DFT results

Hf1 O10 Ta2 W1 (P4mm) ([110]–[001] shear strain: +5.4%) was studied in CHGNet 0.3.0 (machine-learned potential), where its lowest zone-centre optic mode frequency (negative when imaginary) equals 13.36 cm^-1.